Calculated properties

AgCuHgSiSe4 (space group I-4), electrons
functional: HSE06+SOC
highest power factor normalised by the relaxation time at 300 K with a Seebeck coefficient of magnitude no less than 100 microvolts per K: 1.3 ×10¹⁰ W/(m K² s)
highest power factor normalised by the relaxation time at 600 K with a Seebeck coefficient of magnitude no less than 100 microvolts per K: 3.5 ×10¹⁰ W/(m K² s)

Cs2O6S2 (space group P63mc)
functional: DFT (r2SCAN)
maximum Pockels coefficient r_max: 1.43 pm/V
(n³r)_max: 5.05 pm/V
maximum electro-optic figure of merit n³r/ε (ε along the field): 0.79 pm/V

Al2Te6Zn3 (space group R3)
functional: the study of doping limits (r2SCAN, against HSE06's band edges)
n-type doping limit below the CBM: 1.05 eV
p-type doping limit above the VBM: 0.42 eV

Au2SbSr (space group Cmcm)
functional: DFT (r2SCAN)
reflectance trough wavelength: 690 nm
reflectivity at the dip wavelength: 46 %

Nb6C5(11-1) on InP(110)
functional: r2SCAN+rVV10
remark: this method failed a lab check: work of separation
work of separation (WoS): 2.23 J/m2

HgIn2S4 (space group Fd-3m), holes
functional: HSE06+SOC
maximum power factor divided by relaxation time at 300 K: 37 ×10¹⁰ W/(m K² s)
maximum power factor divided by relaxation time at 600 K: 47 ×10¹⁰ W/(m K² s)
maximum power factor divided by relaxation time at 900 K: 58 ×10¹⁰ W/(m K² s)

AuPdSe4 (space group P2/m)
functional: DFT (r2SCAN)
enthalpy of formation: -0.20 eV/atom

GePdSc2 (space group P21/m)
functional: DFT (r2SCAN)
enthalpy of formation: -0.92 eV/atom